Computed values

[r2SCAN meta-GGA] tetragonal Ni12Fe3Nb [P4/mmm, #123] (remark: the magnetic order is undecided): net magnetization = 0.00 μB/atom
[PET-MAD-S 1.6+D3(BJ) (machine-learned potential)] orthorhombic BSe [Fmm2, #42], sheet, 1 ML: cleavage energy = 0.33 J/m^2
[r2SCAN + SOC] monoclinic NOCl [P21/c, #14]: spin splitting ΔEVB = 0.00 meV, valence-band spin-splitting coefficient α = 0.00 eV Å, SOC-induced conduction-band spin splitting = 0.00 meV, k-linear conduction-band spin-splitting coefficient = 0.00 eV Å
[r2SCAN+U] tetragonal TaMnSr2O6 [I4/mmm, #139]: energy above the convex hull = 7 meV/atom, mass per unit volume = 6.69 g cm⁻³, ΔHf (incl. SOC) = -3.085 eV atom⁻¹
[r2SCAN meta-GGA] trigonal AlInScN3 [P3m1, #156], under uniaxial strain of -2.4% in the [0001] direction: effective mass of electrons = 0.29 m_e
[r2SCAN meta-GGA] rhombohedral Bi4Ni5Mg4 [R3m, #160]: density of states at the Fermi level with spin-orbit coupling = 0.49 per eV per atom
[AM05] SrSnO3 [Imma], Rh substituting for Sn, 25% Rh: net magnetic moment of the simulation cell (spin only) = 0.999 Bohr magnetons, largest single-site spin moment (m_max) = 0.571 Bohr magnetons
[SevenNet-l3i5 (machine-learned potential)] Co4Ti3Fe [Im-3m]: lowest optical-branch frequency at the BZ center (negative for an imaginary mode) = -63.43 cm-1
[r2SCAN meta-GGA] wurtz-stannite MgCu2SiSe4: electron Fröhlich coupling constant = 0.254, Eb (electron polaron) = 9.1 meV, electron polaron effective mass = 0.18 m_e, hole Fröhlich coupling constant = 0.566, E_bind of the hole polaron = 21 meV, ⟨ħω_LO⟩ = 36 meV
[r2SCAN+rVV10] rhombohedral CdK4Cl6 [R-3c, #167]: ΔEf = -2.08 eV atom⁻¹
[r2SCAN meta-GGA] cubic Zn5Au [F-43m, #216] (remark: doubtful): extinction coefficient at 589 nm = 6.081
[r2SCAN+rVV10] orthorhombic RuLa5Te2 [Pbam, #55]: small-sphere absorption in water over the 400–700 nm range = 22 μm²/μm³, small-sphere absorption in water over the 700–1350 nm range = 7.1 μm²/μm³
[r2SCAN+rVV10 shifted to the HSE06 gap] monoclinic VNaKSe3 [C2/c, #15]: theoretical absorption onset relative to the band gap = 0.30 eV, E_onset (direct absorption, α = 10/μm) = 2.19 eV, optical absorption coefficient for vertical transitions at a wavelength of 589 nm = 4.7 per μm, photovoltaic efficiency limit of a 0.5 μm film from direct optical transitions = 23.8 %
[r2SCAN+SOC] Rb2InBiBr4Cl2 [P1] (remark: doubtful: it includes the strain energy of another functional's geometry): ΔEf = -1.43 eV atom⁻¹
[HSE06 hybrid DFT] a-Al42.86O42.86N14.29, substitutional nickel impurity at the aluminum site (remark: this method failed its lab check in oxides; a learned potential made the glass; the carrier often lies away from the defect): SD of the (+1/0) level above EV over sites = 0.51 eV
[DFT (PBEsol)] GdSi [Pnma]: ΔEf = -0.87 eV atom⁻¹